- CaV0.75Al1.25O4 (Pnma), randomly mixed alloy: r²SCAN+U volume 10 A^3/atom
- Nb2FeB2 (P4/mbm): PBEsol room-temperature resistivity 37 uOhm cm
- CuInTeS (Cc): HSE06 (remark: doubtful: it includes the strain energy of another functional's geometry) formation energy referenced to the I-42d phases of CuInS2 and CuInTe2 27.90 meV/atom
- mercury(II) telluride (HgTe) (P3_221), mercury-site lanthanum (La(Hg)): HSE06 charge-state transition level (+/0) referenced to the VBM 0.95 eV, charge-state transition level (+/0) under the CBM 0.00 eV
- YRu2Zn2C (P4/mmm): r2SCAN (remark: metallic, and in good metals electrons carry most of the heat) ratio of bulk to shear moduli (K/G) 1.92, compressional wave velocity 6.03 km/s, vt 3.34 km/s, average elastic wave velocity vm 3.72 km/s, Debye temperature TD 450 K, minimum lattice thermal conductivity κ_min 1.2 W/mK
- CdTi(PO4)2 (C2/m): r2SCAN Vzz(P) -2.72 ×10²¹ V/m², EFG asymmetry (P) 0.22
- Sc2NiSn2 (C2/m): r2SCAN imaginary dielectric function ε2 (interband only) at 0.5 eV 51, imaginary dielectric function ε2 (interband only) at 0.75 eV 31, imaginary dielectric function ε2 (interband only) at 1 eV 26, imaginary dielectric function ε2 (interband only) at 1.25 eV 20, imaginary dielectric function ε2 (interband only) at 1.5 eV 19, imaginary dielectric function ε2 (interband only) at 2 eV 16
- GaAl7O12 (R-3), (01-12) facet, terminated by a half-occupied layer of O, with 4 O and 4 Al beneath: r2SCAN filled surface-state level above Ev 2.12 eV, offset of the empty surface band minimum below the bulk CBM 1.80 eV, azimuthally averaged tensile surface stress 2.2 N/m